Formula; Space group; Method; Result
HgIn₄I₂Br₂; C2/m, monoclinic; r2SCAN+rVV10; DOS at EF with SOC 0.017 per eV per atom
HfRu₃Al₂; P4/mmm, tetragonal; r2SCAN; "DOS at EF with SOC 0.67 per eV per atom; cohesive energy Ec including the spin-orbit interaction 6.00 eV atom⁻¹"
LiBaTe₂; P4/nmm, tetragonal; r2SCAN+rVV10; DOS at EF with SOC 0.12 per eV per atom
PdPt₂AuO₆; Cmmm, orthorhombic; r2SCAN; DOS at EF with SOC 0.11 per eV per atom
Gd₂Au₅Al₁₀Si₂; I4/mmm, tetragonal; r2SCAN; DOS at EF with SOC 0.24 per eV per atom
Ca3Pt8As; R3m; r2SCAN; DOS at EF with SOC 0.46 per eV per atom
SrPd5Sn2; Immm; r2SCAN; DOS at EF with SOC 0.48 per eV per atom
Ni₂RhI₆; C2/m, monoclinic; r2SCAN+U+rVV10; DOS at EF with SOC 0.18 per eV per atom
YMgPt₂Ga₄; Amm2, orthorhombic; r2SCAN; DOS at EF with SOC 0.32 per eV per atom
Ti4AuC2; Cmcm; r2SCAN; DOS at EF with SOC 0.50 per eV per atom
Mg₂Ni₂AuZn₅; P4/mbm, tetragonal; r2SCAN; DOS at EF with SOC 0.34 per eV per atom
Sr₂PtAl; Amm2, orthorhombic; r2SCAN; DOS at EF with SOC 0.62 per eV per atom
MgCr2Pt9; P4/mmm; r2SCAN; "DOS at EF with SOC 0.98 per eV per atom; cohesive energy Ec including the spin-orbit interaction 5.00 eV atom⁻¹"
Ta₂Cu; I4/mmm, tetragonal; r2SCAN; "DOS at EF with SOC 0.73 per eV per atom; cohesive energy Ec including the spin-orbit interaction 6.23 eV atom⁻¹"
Ti₂WZn; P4/mmm, tetragonal; r2SCAN; "DOS at EF with SOC 0.99 per eV per atom; cohesive energy Ec including the spin-orbit interaction 4.67 eV atom⁻¹"
TiTa3S6; P6322; r2SCAN; "DOS at EF with SOC 0.08 per eV per atom; cohesive energy Ec including the spin-orbit interaction 5.88 eV atom⁻¹"
CuIrTeO₆; C2/c, monoclinic; r2SCAN+U; DOS at EF with SOC 0.37 per eV per atom
ScZrIrZn; F-43m; r2SCAN; "DOS at EF with SOC 0.43 per eV per atom; cohesive energy Ec including the spin-orbit interaction 5.07 eV atom⁻¹"
Y₄SbTe₃; Cmmm, orthorhombic; r2SCAN+rVV10; DOS at EF with SOC 0.49 per eV per atom
MnAu6Ga; C2/m; r2SCAN; DOS at EF with SOC 0.30 per eV per atom
VPd15Sn4; P4/mmm; r2SCAN; DOS at EF with SOC 0.22 per eV per atom
La2SnTe; R-3m; r2SCAN+rVV10; DOS at EF with SOC 0.17 per eV per atom
BaPb8As6; R-3; r2SCAN+rVV10; DOS at EF with SOC 0.09 per eV per atom
Mg₃Ru₂IrSn₃; P6̄2m, hexagonal; r2SCAN; DOS at EF with SOC 0.44 per eV per atom
YbCu₄Ga₈; I4/mmm, tetragonal; r2SCAN; DOS at EF with SOC 0.34 per eV per atom
FePt₂Cu₃; Fddd, orthorhombic; r2SCAN; "DOS at EF with SOC 0.51 per eV per atom; cohesive energy Ec including the spin-orbit interaction 4.59 eV atom⁻¹"
La₆Pb₂C; Fm3̄m, cubic; r2SCAN; DOS at EF with SOC 0.67 per eV per atom
ScAu2; I4/mmm; r2SCAN; DOS at EF with SOC 0.34 per eV per atom
TiNiAu₂; Pmmn, orthorhombic; r2SCAN; DOS at EF with SOC 0.47 per eV per atom
PdAu₅Bi₄; I4, tetragonal; r2SCAN; DOS at EF with SOC 0.46 per eV per atom
DyPt4In4; P63/mmc; r2SCAN; DOS at EF with SOC 0.37 per eV per atom
Mg₂HfIn₃; Cmmm, orthorhombic; r2SCAN; DOS at EF with SOC 0.30 per eV per atom